First-principles data

- CuAgWS4 (copper silver tungsten sulfide) in I222, orthorhombic: rVV10 unit cell volume (14 atoms) 323.9 Å³, volume per atom 23.14 Å³
- Fr2SnI4 in I4/mmm: HSE06 hybrid DFT cell volume V 767.2 Å³, number of formula units Z 2
- Li2NH in P21/m: r²SCAN+D3 unit cell volume (8 atoms) 60.16 Å³, volume per atom 7.520 Å³
- silicon diselenide in P3221, trigonal: MACE-MPA-0 (machine-learned potential) volume of the conventional unit cell (Z = 3) 237.0 Å³
- HfZr4N (hafnium zirconium nitride) in C2/c, monoclinic: r2SCAN meta-GGA volume of the unit cell (Z = 4) 478.1 Å³
- TiNbZn4 intermetallic in F-43m, cubic: MACE-MPA-0 (machine-learned potential) conventional cell volume (24 atoms) 366.0 Å³
- AlZr6Sn intermetallic in P-6m2, hexagonal: PET-OMAD-S (machine-learned potential) conventional cell volume (8 atoms) 168.0 Å³, volume per atom 21.00 Å³
- body-centered cubic vanadium: MACE-MPA-0 (machine-learned potential) unit cell volume (2 atoms) 26.45 Å³